First-principles data

r2SCAN+rVV10 gives Ba3As2 [I-42d] a formation energy of -1.4 eV/atom.
PBEsol gives BaCaAsH [P63mc] a formation energy of -0.9 eV/atom.
r2SCAN+D3(BJ)-ATM predicts that AuAg2Li3F6 [C2/m] has a formation energy of -2.1 eV/atom.
r2SCAN+rVV10 gives cubic Yb4As3 a formation energy of -1.5 eV/atom.